First-principles data

At the PBEsol level, Mg(BF₄)I (P4₂/ncm, #138) shows a volume of the conventional unit cell of 483.8 Å³ and a number of atoms in the cell of 28. According to PBE, Li4MnSb2 (I4/mcm) has a volume of the unit cell (28 atoms) of 557.8 Å³ and a volume per atom of 19.92 Å³. At the r²SCAN level, SrNiSn₂ (P2₁/m, #11) shows a unit cell volume (8 atoms) of 194.9 Å³. At the r2SCAN+rVV10 level, Rb₃KGa₄O₈ (P2₁2₁2₁, #19) shows a cell volume V (64 atoms) of 1011 Å³. At the r²SCAN level, CoGa2S4 (I-4) shows a unit cell volume (Z = 2) of 289.7 Å³. At the MACE-MPA-0 (machine-learned potential) level, Fe₃Co₂Ni₅ (P2/m, #10) shows a volume of the unit cell (10 atoms) of 112.6 Å³. At the PBEsol level, TaNbN₂ (P4/mmm, #123) shows a volume of the conventional unit cell (4 atoms) of 41.90 Å³. At the r²SCAN level, Pt₅Ni (Cmmm, #65) (remark: doubtful) shows a cell volume of 175.8 Å³ and a number of atoms in the cell of 12. According to r²SCAN, Cr₂SiMoC₄ (P3m1, #156) has a volume of the conventional unit cell of 91.43 Å³ and a number of atoms in the cell of 8. According to r²SCAN, VTcSi (P-62m) has a conventional cell volume of 120.6 Å³ and a number of atoms in the cell of 9. At the SOGGA level, Hf₂SiGeO₈ (I4̄m2, #119) shows a cell volume of 265.3 Å³ and a number of formula units Z of 2. At the PBEsol level, Hf4SeS (P-6m2) shows a cell volume V (6 atoms) of 117.3 Å³. At the HSE06 level, Cd₄SSeTe₂ (R3m, #160) shows a unit cell volume (hexagonal axes) of 746.9 Å³ and a number of formula units Z of 3. At the PET-OMAD-S (machine-learned potential) level, CuAsSe₄ (C2/c, #15) (remark: doubtful: it relaxed to a cell whose proportions differ from the given one's by over 8%) shows a volume of the unit cell (Z = 4) of 565.9 Å³. At the PET-OMAD-S+D3(BJ) (machine-learned potential) level, 2H-WSSe (P6₃mc, #186) shows a unit cell volume (Z = 2) of 105.6 Å³ and a volume per atom of 17.61 Å³. According to optB86b-vdW, NaZr₃Te₆ (P3̄1m, #162) has a cell volume (Z = 1) of 313.6 Å³. At the SevenNet-0 (machine-learned potential) level, ScTaNb₂Mn₂ (Imm2, #44) shows a volume of the conventional unit cell (Z = 2) of 200.0 Å³ and a volume per atom of 16.67 Å³. At the r2SCANh level, Ba₂AlSbO₆ (P3̄m1, #164) shows a cell volume (10 atoms) of 147.4 Å³ and a volume per atom of 14.74 Å³. According to r²SCAN, Ti3SnN2 (P63/mmc) has a unit cell volume (Z = 2) of 151.4 Å³. According to LDA, Ni₃PdGeSi₃ (Pm, #6) has a unit cell volume of 100.8 Å³ and a number of formula units Z of 1. At the r²SCAN level, BaRuF5 (P21/c) shows a volume of the unit cell (Z = 4) of 399.3 Å³ and a volume per atom of 14.26 Å³. At the HSE06 level, MgZn₂Te₃ (Cmc2₁, #36) shows a cell volume V (24 atoms) of 734.0 Å³. According to r2SCAN+U+rVV10, LuMnFeO₄ (R3m, #160) has a unit cell volume (hexagonal axes, Z = 3) of 261.4 Å³. According to PET-OMat-S (machine-learned potential), CoInNi4 (Pm) has a unit cell volume of 74.52 Å³ and a number of formula units Z of 1. At the TPSS level, RbBaHgBi (F4̄3m, #216) shows a unit cell volume of 627.5 Å³ and a number of formula units Z of 4. At the r²SCAN level, Mn₁₂Ge₅ (R32, #155) shows a unit cell volume (hexagonal axes, 51 atoms) of 751.2 Å³. According to r2SCAN+rVV10, Bi₃SbTe₆ (R3m, #160) has a volume of the unit cell (hexagonal axes) of 1035 Å³, a number of atoms in the cell of 30 and a volume per atom of 34.50 Å³. According to optB86b-vdW, Mo6RuCo (Pm-3) has a conventional cell volume of 118.1 Å³ and a number of formula units Z of 1. According to GFN1-xTB (tight binding), GeSi₃ (R3̄, #148) has a conventional cell volume (hexagonal axes) of 498.9 Å³ and a number of formula units Z of 6. At the PET-OMat-S (machine-learned potential) level, fluorite-type TiH₂ shows a unit cell volume of 86.84 Å³ and a number of atoms in the cell of 12. According to PBEsol, Nb₂In (Cmcm, #63) has a unit cell volume (Z = 4) of 222.8 Å³. At the PBE level, Na₄Si₂As₂O₃ (P321, #150) shows a conventional cell volume (11 atoms) of 209.8 Å³.